DFT results

TiFeCuAl (F-43m); r2SCAN; color coordinate L* 74; CIELAB a* (+ red, − green) 0.00; CIELAB b* -2; CIE 1976 a,b chroma 2
AgCuGa2Te2Se2 (C2), Se on Te's site, in the growth that favours it most; r²SCAN+rVV10 with HSE06 band edges; defect formation energy at mid-gap 0.00 eV